compound  space group  case  method  remark  result
DyAl3Cl12  No. 151  zirconium dopant on a dysprosium site (Zr_{Dy}), in the growth regime where the defect forms most readily  r2SCAN+rVV10 with HSE06 band edges  -  defect formation energy of the +1 charge state for EF at the valence band edge -2.03 eV; defect formation energy of the 0 charge state for EF at the valence band edge 0.53 eV; defect formation energy of the -1 charge state for EF at the valence band edge 5.39 eV
AgInAl4Se8  No. 5  -  r2SCAN+rVV10  -  CBM effective mass 0.25 m_0
HfTi3Si2C6  No. 156  [11-20] axis strained by +2.4%, remaining dimensions unchanged  HSE06  -  calculated bandgap 1.5 eV
ScHf2Zn6  No. 191  -  r2SCAN  -  elastic constant C11 225 GPa; elastic constant C12 53.0 GPa; elastic constant C13 69.3 GPa; elastic constant C33 166 GPa; elastic constant C44 76.2 GPa
Sc4Ir3Pt  P4/mmm  -  r2SCAN  -  wavelength of the dip in reflectivity 420 nm; reflectivity at the bottom of the spectral dip 29 %
KNa2TlBrCl3  No. 6  +3% (001) biaxial strain  SevenNet-0 (machine-learned potential)  without LO-TO splitting  highest optical phonon frequency at Γ 147 1/cm
2D heterostructure PtSe2/ZrNI  -  -  r2SCAN+rVV10  -  interlayer binding energy 14.5 meV/Å^2; d_int 3.64 Å; interfacial dipole 0.148 eV
Ba10MnRu4O20  No. 139  -  r2SCAN+U  -  one-dimensional r.m.s. amplitude of vibration of barium atoms at 0 K 0.035 Å; one-dimensional r.m.s. amplitude of vibration of manganese atoms at 0 K 0.036 Å; one-dimensional r.m.s. amplitude of vibration of ruthenium atoms at 0 K 0.030 Å; one-dimensional r.m.s. amplitude of vibration of oxygen atoms at 0 K 0.060 Å
HfSe3  No. 11  freestanding sheet, layer count 1  rVV10  -  cleavage energy Ecl 0.4 J m⁻²
low quartz (SiO2)  -  germanium–tin defect pair (Ge_{Si}–Sn_{Si})  HSE06  shallow levels aren't counted  most positive stable net charge 0 e
LaS2  No. 62  -  r2SCAN + spin-orbit coupling  The undoped crystal's own electrons and holes change the coefficient by 10 μV/K or more up to 10¹⁸ per cm³ at 900 K, and the second set's often at heavier doping and lower temperature too. Those values hang on the gap, and on giving electrons and holes the same relaxation time. r2SCAN usually makes a gap too narrow. HSE06 gives these bands a gap of 1.30 eV  thermopower S (undoped, T = 600 K) -197 μV/K; thermopower S (undoped, T = 900 K) -132 μV/K
Na2SnGe2O6(OH)2  No. 2  -  r2SCAN  -  shortest O–H distance 0.97 Å; shortest Ge–O distance 1.72 Å; shortest Sn–O distance 2.04 Å; shortest Na–O distance 2.31 Å